Calculations on MnFeTi(PO4)3 in R3c with r²SCAN+U yield an electrons per atom (filled shells, Mn 3d) of 5.1, a band centre from the valence band top (filled shells, Mn 3d) of -1.89 eV, an electrons per atom (filled shells, Fe 3d) of 5.6, a band centre from the valence band top (filled shells, Fe 3d) of -5.84 eV, an electrons per atom (filled shells, Ti 3d) of 1.9 and a band centre from the valence band top (filled shells, Ti 3d) of -4.41 eV.

With r²SCAN+U, we obtain for AgNiPdF6 in P4_2nm an electrons per atom (filled shells, Ag 4d) of 9.5, a band centre from the Fermi level (filled shells, Ag 4d) of -2.36 eV, an electrons per atom (filled shells, Ni 3d) of 8.1, a band centre from the Fermi level (filled shells, Ni 3d) of -2.94 eV, an electrons per atom (filled shells, Pd 4d) of 8.2 and a band centre from the Fermi level (filled shells, Pd 4d) of -2.20 eV.

Calculations on Sr2Pd4Ge3P in P-4m2 with r2SCAN meta-GGA yield an electrons per atom (filled shells, P 3p) of 3.9 and a band centre from the Fermi level (filled shells, P 3p) of -3.53 eV.

With r2SCAN meta-GGA, we obtain for Li2DyErS4 in P2/m an electrons per atom (filled shells, Dy 5d) of 1.9, an electrons per atom (filled shells, Er 5d) of 1.8, an electrons per atom (filled shells, S 3p) of 4.9 and a band centre from the valence band top (filled shells, S 3p) of -1.81 eV.

With r2SCAN meta-GGA, we obtain for La2Pt5Zn3 in Ibam an electrons per atom (filled shells, Zn 3d) of 10 and a band centre from the Fermi level (filled shells, Zn 3d) of -7.33 eV.

Calculations on La4RuN in C2/m with r²SCAN+rVV10 yield an electrons per atom (filled shells, N 2p) of 3.9 and a band centre from the Fermi level (filled shells, N 2p) of -3.22 eV.

With r2SCAN meta-GGA, we obtain for CrFeRuGa in Imm2 an electrons per atom (filled shells, Cr 3d) of 5.0, a band centre from the Fermi level (filled shells, Cr 3d) of -2.21 eV, an electrons per atom (filled shells, Fe 3d) of 6.6, a band centre from the Fermi level (filled shells, Fe 3d) of -3.19 eV, an electrons per atom (filled shells, Ru 4d) of 7.4 and a band centre from the Fermi level (filled shells, Ru 4d) of -2.65 eV.

Calculations on Nb6MnGa2 in P-62m with r2SCAN meta-GGA yield an electrons per atom (filled shells, Nb 4d) of 4.2, a band centre from the Fermi level (filled shells, Nb 4d) of -1.89 eV, an electrons per atom (filled shells, Mn 3d) of 5.8, a band centre from the Fermi level (filled shells, Mn 3d) of -2.04 eV, an electrons per atom (filled shells, Ga 4s) of 1.0 and a band centre from the Fermi level (filled shells, Ga 4s) of -6.88 eV.